Simulation summary

We ran r2SCAN on CuPtMo (space group P-6m2) and found that its unit cell volume is 42.19 Å³ and its number of formula units Z is 1. We ran r²SCAN+rVV10 on TiMnTe2 (space group Pnma) and found that its unit cell volume (Z = 4) is 379.0 Å³. When Bi2S5 (space group P1) is calculated with r²SCAN+rVV10, the unit cell volume (Z = 8) is 1491 Å³. When Au4VTa7 (space group I4mm) is calculated with PBEsol, the unit cell volume is 408.1 Å³ and the number of atoms in the cell is 24. We ran PET-OMat-S (machine-learned potential) on Mo3TaTi2 (space group Pm) and found that its unit cell volume (6 atoms) is 97.97 Å³. We ran PBEsol on MoTaTi6Ge4 (space group C2/m) and found that its unit cell volume (Z = 2) is 368.9 Å³ and its volume per atom is 15.37 Å³. We ran PBEsol on WSi5C6 (space group P3m1) and found that its unit cell volume is 128.8 Å³, its number of formula units Z is 1 and its volume per atom is 10.73 Å³. When TaTiCAs (space group P-3m1) is calculated with r2SCAN, the unit cell volume (8 atoms) is 109.8 Å³. We ran MACE-MPA-0 (machine-learned potential) on HfTaSi2 (space group R-3m) and found that its unit cell volume (hexagonal axes) is 212.4 Å³ and its number of formula units Z is 3. We ran LDA on AgLiTe (space group P-6m2) and found that its unit cell volume is 71.62 Å³ and its number of formula units Z is 1. We ran EAM (force field) on Al7Cu (space group Cmmm) and found that its unit cell volume is 256.7 Å³ and its number of atoms in the cell is 16. We ran r2SCAN on Mg2Ni (space group Fm-3m) and found that its unit cell volume is 224.9 Å³, its number of atoms in the cell is 12 and its volume per atom is 18.74 Å³.